Calculated properties

CrTiGe [P-62m] was studied in r2SCAN, where its magnetic moment per formula unit equals 1.7 μB.

Within r2SCAN, ReMgYb2O6 [P2_1/c] is found to have a net magnetic moment of 1.0 μB/formula unit.

Within PBEsol+SOC, CuAl2-type iron distannide (remark: not the ground state) is found to have a total spin moment of 1.61 μB/formula unit.

Within r2SCAN+rVV10, Ga4GeSb2Se [I-42m] is found to have a total spin moment per formula unit of 0.00 μB.

Within PBEsol, VHfO4 [Pmc2_1] (remark: another spin order may be lower) is found to have a magnetic moment per formula unit of 0.99 μB.

C14 Mn2Ti was studied in LDA, where its net moment per formula unit equals 0.00 μB.

Zn3Sc2Y3 [Immm] was studied in r2SCAN, where its total magnetic moment equals 0.00 μB/formula unit.

Within PBE, B2 IrSc [Pm-3m] is found to have a M_tot of 0.00 μB per formula unit.

Within r2SCAN+rVV10, InSiHS [Pmn2_1] is found to have a magnetic moment of 0.00 μB/formula unit.

WAs2 [C2/m] was studied in PBEsol, where its total magnetization per formula unit equals 0.00 μ_B.

Lu2CSe [R-3m] was studied in r2SCAN+rVV10, where its magnetic moment equals 0.00 μB per formula unit.

Within HSE06, GaBO3 [P3121] is found to have a net magnetic moment of 0.00 μB per formula unit.

Ti3CaBa2O9 [Cmm2] was studied in r2SCAN, where its net moment equals 0.00 μB/formula unit.

Within r2SCAN, HgLi2O2 [Pmm2] is found to have a magnetic moment of 0.00 μB per formula unit.

Within r2SCAN+rVV10, Fe2Sr3O5 [Immm] is found to have a magnetic moment of 0.00 μB per formula unit.

FeRuIn2O6 [R3] was studied in r2SCAN (remark: doubtful; another spin order may be lower), where its magnetic moment equals 4.04 μB per formula unit.